First-principles data

Task: estimate the HSE06 result for Ba replacing Hf adjacent to a F interstitial in monoclinic HfO2 (remark: Ba_Hf–F_i can rearrange into a lower defect; F_i can rearrange into a lower defect).
Answer: association energy for Fermi level in the middle of the gap (> 0 is attractive) 0.53 eV and association energy for Fermi level at the conduction band minimum (> 0 is attractive) 0.53 eV